Calculated properties

## amorphous Sn62Ge16In11Zn11 oxide
r2SCAN+rVV10 results
remark: a learned potential made the glass
isochoric specific heat capacity from harmonic phonons at 500 K: 0.467 J g⁻¹ K⁻¹
isochoric specific heat capacity from harmonic phonons at 600 K: 0.483 J g⁻¹ K⁻¹

## amorphous Ta66Bi14La12Zr8 oxide
r2SCAN+rVV10 results
remark: a learned potential made the glass
isochoric specific heat capacity from harmonic phonons at 100 K: 0.134 J g⁻¹ K⁻¹
isochoric specific heat capacity from harmonic phonons at 150 K: 0.191 J g⁻¹ K⁻¹
isochoric specific heat capacity from harmonic phonons at 200 K: 0.235 J g⁻¹ K⁻¹
isochoric specific heat capacity from harmonic phonons at 250 K: 0.268 J g⁻¹ K⁻¹
isochoric specific heat capacity from harmonic phonons at room temperature: 0.292 J g⁻¹ K⁻¹
isochoric specific heat capacity from harmonic phonons at 400 K: 0.324 J g⁻¹ K⁻¹

## melt-quenched amorphous LaHfAlOx (La:Hf:Al = 46:31:23)
r2SCAN+rVV10 results
remark: a learned potential made the glass
isochoric specific heat capacity from harmonic phonons at 500 K: 0.393 J g⁻¹ K⁻¹
isochoric specific heat capacity from harmonic phonons at 600 K: 0.405 J g⁻¹ K⁻¹

## amorphous As23Ag21Ge9Se47
r2SCAN+rVV10 results
remark: a learned potential made the glass
isochoric specific heat capacity from harmonic phonons at 100 K: 0.219 J g⁻¹ K⁻¹
isochoric specific heat capacity from harmonic phonons at 150 K: 0.255 J g⁻¹ K⁻¹
isochoric specific heat capacity from harmonic phonons at 200 K: 0.272 J g⁻¹ K⁻¹
isochoric specific heat capacity from harmonic phonons at 250 K: 0.281 J g⁻¹ K⁻¹
isochoric specific heat capacity from harmonic phonons at room temperature: 0.286 J g⁻¹ K⁻¹
isochoric specific heat capacity from harmonic phonons at 400 K: 0.291 J g⁻¹ K⁻¹

## amorphous Si70Ca24Ba6 oxynitride with 68% N
r2SCAN+rVV10 results
remark: a learned potential made the glass
isochoric specific heat capacity from harmonic phonons at 100 K: 0.217 J g⁻¹ K⁻¹
isochoric specific heat capacity from harmonic phonons at 150 K: 0.348 J g⁻¹ K⁻¹
isochoric specific heat capacity from harmonic phonons at 200 K: 0.460 J g⁻¹ K⁻¹
isochoric specific heat capacity from harmonic phonons at 250 K: 0.554 J g⁻¹ K⁻¹
isochoric specific heat capacity from harmonic phonons at room temperature: 0.631 J g⁻¹ K⁻¹
isochoric specific heat capacity from harmonic phonons at 400 K: 0.743 J g⁻¹ K⁻¹

## amorphous As39Se52Te9
r2SCAN+rVV10 results
remark: a learned potential made the glass
isochoric specific heat capacity from harmonic phonons at 100 K: 0.218 J g⁻¹ K⁻¹
isochoric specific heat capacity from harmonic phonons at 150 K: 0.257 J g⁻¹ K⁻¹
isochoric specific heat capacity from harmonic phonons at 200 K: 0.276 J g⁻¹ K⁻¹
isochoric specific heat capacity from harmonic phonons at 250 K: 0.285 J g⁻¹ K⁻¹
isochoric specific heat capacity from harmonic phonons at room temperature: 0.291 J g⁻¹ K⁻¹
isochoric specific heat capacity from harmonic phonons at 400 K: 0.297 J g⁻¹ K⁻¹

## melt-quenched amorphous NbAlTiGeOx (Nb:Al:Ti:Ge = 33:29:20:18)
r2SCAN+rVV10 results
remark: a learned potential made the glass
isochoric specific heat capacity from harmonic phonons at 500 K: 0.694 J g⁻¹ K⁻¹
isochoric specific heat capacity from harmonic phonons at 600 K: 0.724 J g⁻¹ K⁻¹

## melt-quenched amorphous Al-Zr-O-N (cation ratio Al:Zr = 79:21, N/(N+O) = 0.25)
r2SCAN+rVV10 results
remark: a learned potential made the glass
isochoric specific heat capacity from harmonic phonons at 100 K: 0.191 J g⁻¹ K⁻¹
isochoric specific heat capacity from harmonic phonons at 150 K: 0.334 J g⁻¹ K⁻¹
isochoric specific heat capacity from harmonic phonons at 200 K: 0.460 J g⁻¹ K⁻¹
isochoric specific heat capacity from harmonic phonons at 250 K: 0.562 J g⁻¹ K⁻¹
isochoric specific heat capacity from harmonic phonons at room temperature: 0.642 J g⁻¹ K⁻¹
isochoric specific heat capacity from harmonic phonons at 400 K: 0.750 J g⁻¹ K⁻¹